Calculated properties

monoclinic HfO2 (space group P21/c), N on O's site next to Nb on Hf's site | HSE06 | net spin moment (charge +5) 1 μB | net spin moment (charge +3) 1 μB | net spin moment (charge 0) 0 μB | net spin moment (charge -1) 1 μB | net spin moment (charge -2) 2 μB
α-aluminum oxide, O–C complex (O<sub>i</sub>–C<sub>Al</sub>) | HSE06 (remark: the host may rearrange around C_Al–O_i(+3)) | net spin moment (charge +3) 2 μB
bixbyite indium(III) oxide (space group No. 206), vacancy–Si complex (V<sub>O</sub>–Si<sub>In</sub>) | HSE06 | net spin moment (charge +3) 0 μB
monoclinic zirconium dioxide, F at an interstitial site | HSE06 (remark: the host may rearrange around F_i(0); F_i can rearrange into a lower defect) | net spin moment (charge 0) 1 μB
anatase TiO2 (space group I41/amd), vacancy of O next to a vacancy of Ti | HSE06 (remark: the host may rearrange around v_O–v_Ti(+1)) | net spin moment (charge +1) 1 μB